{"formula": "Zr6AlSn", "sg": "Pm-3, no. 200", "xc": "PBEsol", "unit cell volume (Z = 1) [Å³]": 168.9}
{"formula": "ZrIr2", "sg": "I4_1/amd, no. 141", "xc": "r2SCAN", "unit cell volume [Å³]": 388.8, "number of formula units Z": 8}
{"formula": "SrAg7FeV7F48", "sg": "C2/m, no. 12", "xc": "r2SCAN", "unit cell volume (128 atoms) [Å³]": 1906, "volume per atom [Å³]": 14.89}
{"formula": "B1 SrS", "xc": "r²SCANh", "unit cell volume (Z = 4) [Å³]": 220.0}
{"formula": "HfTi2SiO8", "sg": "C2/m, no. 12", "xc": "r2SCAN", "unit cell volume [Å³]": 244.2, "number of formula units Z": 2}
{"formula": "Pb2V4O9F2", "sg": "C2/m, no. 12", "xc": "PBE+U", "unit cell volume [Å³]": 427.7, "number of formula units Z": 2, "volume per atom [Å³]": 12.58}
{"formula": "Co5Pd2", "sg": "C2/m, no. 12", "xc": "EAM (force field)", "unit cell volume (Z = 2) [Å³]": 173.6}
{"formula": "RaGeTeO6", "sg": "P312", "xc": "r2SCAN", "unit cell volume (9 atoms) [Å³]": 137.2, "volume per atom [Å³]": 15.24}